DFT results

When BaMn2P2 [I4/mmm] is calculated with SevenNet-0 (machine-learned potential), the cell volume (Z = 2) is 188.3 Å³ and the volume per atom is 18.83 Å³. When Y<sub>6</sub>As<sub>3</sub>PS<sub>2</sub> [C2/m] is calculated with r2SCAN, the cell volume (24 atoms) is 557.3 Å³. We ran r2SCAN on Mg<sub>2</sub>Ge<sub>2</sub>SbP<sub>3</sub> [C2] and found that its cell volume is 385.0 Å³ and its number of atoms in the cell is 16. When CsNaLaRuO<sub>6</sub> [F-43m] is calculated with r2SCAN, the cell volume (Z = 4) is 624.5 Å³. When Sc3Ni2Hg [P4/mmm] is calculated with HSE06, the cell volume is 105.8 Å³ and the number of atoms in the cell is 6. When CrCu4 [I4/m] is calculated with PBEsol, the cell volume is 118.0 Å³ and the number of atoms in the cell is 10. When CH<sub>7</sub>N<sub>9</sub> [P2<sub>1</sub>/c] is calculated with r2SCAN+rVV10, the cell volume is 618.1 Å³ and the number of formula units Z is 4. When La<sub>8</sub>CoZn<sub>2</sub> [C2/m] is calculated with r2SCAN, the cell volume is 664.6 Å³, the number of formula units Z is 2 and the volume per atom is 30.21 Å³. We ran r2SCAN on IrPtB [P-3m1] and found that its cell volume (6 atoms) is 73.44 Å³ and its volume per atom is 12.24 Å³. When LuOH [F-43m] is calculated with PBEsol, the cell volume is 134.7 Å³, the number of atoms in the cell is 12 and the volume per atom is 11.22 Å³. We ran PBEsol on Ga<sub>5</sub>P<sub>4</sub>Sb [R3m] and found that its cell volume (hexagonal axes) is 649.9 Å³, its number of atoms in the cell is 30 and its volume per atom is 21.66 Å³. We ran MACE-MPA-0 (machine-learned potential) on Zn<sub>3</sub>PAs [Pmm2] and found that its cell volume is 99.16 Å³ and its number of formula units Z is 1. When HfCo2B2 [I4/mmm] is calculated with r2SCAN, the cell volume is 100.0 Å³ and the number of formula units Z is 2. We ran r2SCAN on Hf<sub>6</sub>SnSb [Pm-3] and found that its cell volume is 171.8 Å³ and its number of formula units Z is 1. When La3CaAu [Pm-3m] is calculated with vdW-DF-cx, the cell volume is 198.8 Å³ and the number of formula units Z is 1. When Os<sub>4</sub>Be<sub>2</sub>Si<sub>3</sub> [I4mm] is calculated with r2SCAN, the cell volume (Z = 2) is 212.2 Å³. When Ba<sub>2</sub>Rh<sub>2</sub>I [P6<sub>3</sub>/mmc] is calculated with r2SCAN, the cell volume is 325.9 Å³ and the number of atoms in the cell is 10. When RbKP<sub>6</sub> [I422] is calculated with PET-MAD-S 1.6 (machine-learned potential), the cell volume (16 atoms) is 525.6 Å³. When CoNi3 [P63/mmc] is calculated with r2SCAN, the cell volume is 84.72 Å³ and the number of formula units Z is 2. We ran rVV10 on Zr<sub>4</sub>SSe<sub>7</sub> [P3m1] and found that its cell volume (12 atoms) is 307.9 Å³. We ran PBEsol on Mn<sub>3</sub>AsCl<sub>2</sub>Br [Pm] and found that its cell volume is 191.4 Å³ and its number of atoms in the cell is 7. We ran AM05 on Mg<sub>3</sub>HgTe<sub>4</sub> [P-43m] and found that its cell volume is 272.0 Å³ and its number of atoms in the cell is 8. We ran r2SCAN+rVV10 on WMoSe<sub>3</sub>S [P-6m2] and found that its cell volume is 239.8 Å³, its number of formula units Z is 2 and its volume per atom is 19.98 Å³. When MoMnP [P-62m] is calculated with r2SCAN, the cell volume (Z = 3) is 114.9 Å³.